Computed values

compound	space group	functional	result
Ba2ScMoO6	I4/mmm	r2SCAN+U	electron mass (in the ab plane) 1.1 m_e; electron mass (along c) 0.56 m_e
Mn2Ge3O8	No. 12	r2SCAN+U	electron mass (along b) 0.31 m_e; electron mass (along c) 0.34 m_e; electron mass (normal to the bc plane) 0.39 m_e